Simulation summary

| formula | symmetry | functional | result |
|---|---|---|---|
| half-Heusler NiMnSb | F-43m | GGA-PBE | unit cell volume 205.5 Å³; number of atoms in the cell 12 |
| SrCaRh2In8 | Pmm2 | PET-OMat-S (machine-learned potential) | volume of the unit cell 290.4 Å³; number of formula units Z 1 |
| strontium copper antimonide SrCu2Sb2 | P4/nmm | r²SCAN | conventional cell volume 224.3 Å³; number of atoms in the cell 10 |
| lead cadmium sulfide PbCdS2 | P3m1 | GGA-PBEsol | cell volume (4 atoms) 118.4 Å³ |
| lanthanum nickel oxide La2NiO4 | Cmce | CHGNet 0.3.0 (machine-learned potential) | unit-cell volume 389.8 Å³; number of atoms in the cell 28 |
| molybdenum nickel boride Mo3NiB3 | Cmcm | GGA-PBE | unit cell volume (28 atoms) 290.4 Å³ |
| Mn2Bi3Sb3O14 | R-3m | PBE+U | unit cell volume (hexagonal axes) 888.4 Å³; number of formula units Z 3 |
| indium gallium oxide In3GaO6 | Ia-3 | HSE | unit cell volume 976.0 Å³; number of formula units Z 8; volume per atom 12.20 Å³ |
| Sr-Cu compound SrCu2 | I41/amd | r²SCAN | volume of the conventional unit cell 263.3 Å³; number of formula units Z 4; volume per atom 21.94 Å³ |
| BaCuTeF | P4/nmm | r2SCAN+rVV10 | conventional cell volume (8 atoms) 180.2 Å³; volume per atom 22.53 Å³ |
| ZnPbO2 | P4mm | r²SCAN | conventional cell volume (4 atoms) 68.17 Å³ |
| lead ruthenium oxide PbRuO3 | P63mc | SG4 | cell volume 146.3 Å³; number of formula units Z 2 |
| Ca2Mg3CdNiS7 | R3m | r²SCAN | unit cell volume (hexagonal axes) 795.5 Å³; number of atoms in the cell 42; volume per atom 18.94 Å³ |
| barium silver oxide BaAg2O2 | I41/amd | GGA-PBEsol | cell volume 362.9 Å³; number of formula units Z 4; volume per atom 18.14 Å³ |
| CaBi2TeSe3 | R3m | r²SCAN | cell volume (hexagonal axes, Z = 6) 1285 Å³ |
| rubidium indium bromide RbInBr2 | Pnma | r2SCAN+rVV10 | volume of the unit cell 559.8 Å³; number of formula units Z 4 |